r2SCAN+U gives LuFe₂HfO₆ in Pc a crystallographic density Dx of 8.31 g/cc.

r2SCAN+U predicts that Ag2FeF6 in P42/m has a crystallographic density Dx of 4.83 g/cc.

r2SCAN gives MnNiCuSi in F-43m a crystallographic density Dx of 7.24 g/cc, an energy above the convex hull of competing phases of 136 meV per atom, a cohesive energy of 4.37 eV atom⁻¹ and a density of states at the Fermi level of 0.32 per eV per atom.

r2SCAN+rVV10 predicts that La₂I₃ in P-3m1 has a crystallographic density Dx of 5.98 g/cc, an energy above the convex hull of competing phases of 97 meV per atom, a cohesive energy of 3.98 eV atom⁻¹ and a density of states at the Fermi level of 0.46 per eV per atom.

r2SCAN gives Zr₂Co₃Sb₂ in P-4m2 a crystallographic density Dx of 8.49 g/cc, a cohesive energy of 4.82 eV atom⁻¹ and a density of states at the Fermi level of 0.202 per eV per atom.

r2SCAN gives LiRhF₄ in Cmmm a crystallographic density Dx of 4.62 g/cc, an energy above the convex hull of competing phases of 19 meV per atom and a cohesive energy of 4.02 eV atom⁻¹.

Experimentally, NaBO2 (R-3c) has a density of 2464 kg/m³, or 2.464 g/cm³ (298 K). r2SCAN predicts that NaBO2 in I-42d has a crystallographic density Dx of 3.24 g/cc, an energy above the convex hull of competing phases of 75 meV per atom and a cohesive energy of 5.60 eV atom⁻¹.

r2SCAN gives Ca3Pd3H2 in P4/mmm a crystallographic density Dx of 5.46 g/cc, a cohesive energy of 3.54 eV atom⁻¹ and a density of states at the Fermi level of 0.278 per eV per atom.

r2SCAN+rVV10 predicts that β-CsCoO₂ has a crystallographic density Dx of 5.05 g/cc, an energy above the convex hull of competing phases of -18 meV per atom and a cohesive energy of 4.36 eV atom⁻¹.

r2SCAN+rVV10 gives YbGa5 in I4/mmm a crystallographic density Dx of 7.59 g/cc, an energy above the convex hull of competing phases of 2 meV per atom, a cohesive energy of 3.27 eV atom⁻¹ and a density of states at the Fermi level of 0.28 per eV per atom.

r2SCAN predicts that LuAlSi in Cmcm has a crystallographic density Dx of 6.94 g/cc, an energy above the convex hull of competing phases of -7 meV per atom, a cohesive energy of 4.82 eV atom⁻¹ and a density of states at the Fermi level of 0.26 per eV per atom.

PBE gives Fe₂CrO₆ in I2₁2₁2₁ a crystallographic density Dx of 1.56 g/cc and a cohesive energy of 5.07 eV atom⁻¹.